Computed values

Within r2SCAN, PuRuB₄ in Cmmm, orthorhombic is found to have a shear elastic modulus of 194 GPa, a Young's modulus of elasticity of 454 GPa, a lateral contraction ratio ν of 0.17, a density ρ of 10.5 g/cc, a modulus of hydrostatic compression of 230 GPa and a universal anisotropy factor AU of 0.09.

Sc2S3 in C2/m was studied in HSE06 + spin-orbit coupling, where its undoped Seebeck coefficient along the best-conducting direction at 900 K equals -396 uV/K, its Seebeck coefficient α without doping (second most conductive axis, T = 900 K) equals -336 uV/K and its zero-doping Seebeck coefficient at 900 K in the third most conductive principal direction equals -161 uV/K.

Within r2SCAN, Ag2PO3F in C2/c is found to have an rms atomic displacement of silver per Cartesian direction at 0 K of 0.052 Å, an rms atomic displacement of phosphorus per Cartesian direction at 0 K of 0.048 Å, an rms atomic displacement of oxygen per Cartesian direction at 0 K of 0.068 Å and an rms atomic displacement of fluorine per Cartesian direction at 0 K of 0.073 Å.

Fe3Pt5 in Cmmm was studied in r2SCAN, where its elastic constant C44 equals 124 GPa, its elastic constant C55 equals 110 GPa and its elastic constant C66 equals 121 GPa.